Simulation summary

calcium tellurate (space group #60) / r2SCAN / calcium phonon band centre: 209 cm-1 / tellurium phonon band centre: 252 cm-1 / oxygen phonon band centre: 457 cm-1
CuLaSe2 (space group #14) / r2SCAN / lanthanum phonon band centre: 107 cm-1 / copper phonon band centre: 103 cm-1 / selenium phonon band centre: 139 cm-1